With r2SCAN+rVV10, we obtain for phase II phosphorus pentachloride a cell volume V of 615.8 Å³ and a number of formula units Z of 4.
With DFT-r2SCAN, we obtain for silver indium telluride in P4/mmm a unit cell volume of 109.1 Å³, a number of atoms in the cell of 4 and a volume per atom of 27.26 Å³.
With DFT-PBEsol, we obtain for Mg<sub>8</sub>SbAs<sub>3</sub>N<sub>2</sub> in Amm2 a unit cell volume (Z = 2) of 487.0 Å³.
Calculations on SnHgSTe in R3m with DFT-PBE yield a volume of the unit cell (hexagonal axes) of 441.2 Å³, a number of formula units Z of 3 and a volume per atom of 36.76 Å³.
Calculations on Sc<sub>5</sub>AgSe<sub>8</sub> in I-4 with SCAN0 yield a unit cell volume (28 atoms) of 654.3 Å³ and a volume per atom of 23.37 Å³.
Calculations on SrP<sub>2</sub>N<sub>4</sub> in Cm with DFT-r2SCAN yield a conventional cell volume of 345.8 Å³, a number of atoms in the cell of 28 and a volume per atom of 12.35 Å³.
With rev-vdW-DF2, we obtain for Sn<sub>3</sub>SSe<sub>2</sub>Te<sub>3</sub> in P3m1 a unit-cell volume of 254.5 Å³, a number of atoms in the cell of 9 and a volume per atom of 28.27 Å³.
Calculations on Ga3Al2P2Bi3 in R3m with MACE-MPA-0 (machine-learned potential) yield a unit cell volume (hexagonal axes) of 815.6 Å³, a number of atoms in the cell of 30 and a volume per atom of 27.19 Å³.
With GFN1-xTB (tight binding), we obtain for Cu<sub>7</sub>Al in Fm-3m a unit cell volume (Z = 4) of 460.0 Å³.
Calculations on K2ScInI4Br2 in P-1 with SevenNet-l3i5 (machine-learned potential) yield a cell volume V of 429.5 Å³ and a number of atoms in the cell of 10.
With DFT (LDA), we obtain for KLiTlAs in R3m a unit-cell volume (hexagonal axes, Z = 3) of 314.5 Å³ and a volume per atom of 26.21 Å³.
With r2SCAN+rVV10, we obtain for Co<sub>9</sub>Ni<sub>2</sub>Ir in P-62m a volume of the unit cell (12 atoms) of 130.9 Å³.
With PET-OMat-S+D3(BJ) (machine-learned potential), we obtain for Y<sub>3</sub>GaInN<sub>5</sub> in Imm2 a conventional cell volume of 265.9 Å³ and a number of formula units Z of 2.
Calculations on Rh<sub>2</sub>NiCu<sub>2</sub>Al<sub>5</sub> in C2/m with SevenNet-0 (machine-learned potential) yield a cell volume (Z = 2) of 282.9 Å³.
Calculations on SrZnSn<sub>2</sub>O<sub>6</sub> in R3 with DFT-HSE06 yield a conventional cell volume (hexagonal axes) of 386.4 Å³ and a number of atoms in the cell of 30.
With DFT-PBEsol, we obtain for antiperovskite Sc<sub>3</sub>InC in Pm-3m a unit cell volume of 91.48 Å³ and a number of atoms in the cell of 5.
With DFT-r2SCAN, we obtain for CuAuGa<sub>2</sub>Te<sub>4</sub> in Pc a conventional cell volume of 456.8 Å³ and a number of atoms in the cell of 16.
With r2SCAN+rVV10, we obtain for C7H12Cl2O in P-1 a volume of the unit cell (Z = 2) of 428.1 Å³.
Calculations on Ti<sub>6</sub>Ni<sub>7</sub>Ga<sub>16</sub> in Fm-3m with DFT-r2SCAN yield a conventional cell volume (116 atoms) of 1625 Å³.
With DFT-PBEsol, we obtain for La3Al3Ga2SnO14 in P321 a volume of the unit cell (23 atoms) of 294.1 Å³.
Calculations on hafnium disulfide in P6<sub>3</sub>mc with PBE+D3(BJ) (remark: doubtful) yield a unit cell volume (Z = 2) of 130.9 Å³.
With DFT-r2SCAN, we obtain for K2CaCl4 in C2/m a unit-cell volume of 403.7 Å³ and a number of atoms in the cell of 14.
With DFT-r2SCAN, we obtain for Zr<sub>2</sub>F in P-3m1 a unit-cell volume (Z = 1) of 51.99 Å³.
With vdW-DF2, we obtain for Ta2Ru2CN in Pm a cell volume V (6 atoms) of 82.83 Å³.
With HSE06+D3, we obtain for BeSe in P-3m1 a conventional cell volume of 73.55 Å³, a number of atoms in the cell of 4 and a volume per atom of 18.39 Å³.
Calculations on Mg<sub>2</sub>Sc<sub>6</sub>O in Fm-3m with DFT-PBEsol yield a conventional cell volume of 730.9 Å³, a number of formula units Z of 4 and a volume per atom of 20.30 Å³.
With r2SCAN+D4, we obtain for ZnMg<sub>3</sub>S<sub>3</sub>Se in R3m a unit-cell volume (hexagonal axes) of 539.6 Å³ and a number of formula units Z of 3.
Calculations on LaHfTa<sub>5</sub>Mo<sub>3</sub> in Cmcm with DFT-r2SCAN yield a unit cell volume (40 atoms) of 774.0 Å³.
Calculations on GaN in P-6m2 with GFN1-xTB (tight binding) yield a unit cell volume of 23.42 Å³ and a number of atoms in the cell of 2.
With r2SCAN+rVV10, we obtain for SrPb<sub>2</sub>Se<sub>3</sub> in P-3m1 a unit cell volume of 177.5 Å³ and a number of atoms in the cell of 6.
With DFT-r2SCAN, we obtain for HfSn<sub>2</sub> in Cmcm a conventional cell volume (Z = 4) of 272.8 Å³.
With DFT-PBEsol, we obtain for Cd<sub>2</sub>PCl in R3m a volume of the conventional unit cell (hexagonal axes, Z = 3) of 326.4 Å³ and a volume per atom of 27.20 Å³.